Calculated properties

Formula & Space group & Case & Method & Remark & Result \\
\hline
AgBi3O2(PO4)2 & P1 & N on O's site, site 1a at 0.21 0.51 0.73 & r2SCAN with HSE06 band edges & further charges may be stable & transition level ε(0/−) measured from the VBM 1.22 eV; transition level ε(0/−) measured down from the CBM 2.51 eV \\
BiInO2 & P6_3/mmc & - & r2SCAN with spin-orbit coupling & - & signed inversion gap at the r2SCAN level (positive if normal, negative if inverted) 0.26 eV \\
RbHoS2 & R-3m & absolute temperature 300 K & r2SCAN+rVV10 & - & cubic anharmonicity of the forces at classical thermal amplitudes as a percentage of the harmonic term 20; four-phonon percentage of the total scattering rate of heat-carrying phonons 11; coherence contribution to lattice thermal conductivity in percent 2 \\
HfTa3V4 & P4/mmm & - & DFT (r2SCAN) & - & mean atomic volume 16.2 Å³ per atom \\
MgNb2Ti & P4/mmm & in the unit cell of MgZr2Ti & DFT (PBEsol) & - & density of states N(E) averaged over approximately E_F ± 0.2 eV 1.473 states/eV per atom; average Fermi velocity 2.071 10⁵ m/s \\
KLiInBr3 & P2_1/m & - & r2SCAN+rVV10 & - & formation energy per atom -1.44 eV/atom \\
Zr13Zn2 & P-1 & - & DFT (r2SCAN) & - & electric field gradient V_zz at Zn -1.78 ×10²¹ V/m²; (V_xx − V_yy)/V_zz at the Zn site 0.93; size of the Zn NMR quadrupolar coupling C_Q 5.25 MHz; highest zero-field quadrupole resonance frequency of the Zn nuclei 1.40 MHz \\
ordered Hf0.875Zr0.125O2 & P1 & oxygen self-interstitial, growth conditions giving the lowest defect formation energy & r2SCAN with HSE06 band edges & further charges may be stable & midgap formation energy 1.21 eV \\